DFT results

PET-MAD-S 1.6 (machine-learned potential) gives RuIr5 in C2/m a unit cell volume of 169.8 Å³, a number of formula units Z of 2 and a volume per atom of 14.15 Å³. r2SCAN+rVV10 gives LiGeSbSe3 in Pmn2_1 a conventional cell volume of 274.3 Å³, a number of formula units Z of 2 and a volume per atom of 22.86 Å³. r²SCAN gives Ti4C3N in Pm-3m a conventional cell volume (Z = 1) of 79.56 Å³ and a volume per atom of 9.945 Å³. AM05 predicts that InAlN2 in I-42d has a unit cell volume of 203.3 Å³ and a number of formula units Z of 4. PBEsol gives MgPb2S3 in P-3m1 a conventional cell volume of 137.6 Å³ and a number of formula units Z of 1. r2SCAN+rVV10 predicts that CaPr3Te4 in Pm-3m has a unit cell volume (Z = 1) of 258.8 Å³ and a volume per atom of 32.35 Å³. r²SCAN predicts that Ba3Au2Se2 in P-3m1 has a conventional cell volume (7 atoms) of 243.0 Å³. rev-vdW-DF2 predicts that alpha-GeTe in R3m has a conventional cell volume (hexagonal axes) of 165.5 Å³ and a number of formula units Z of 3.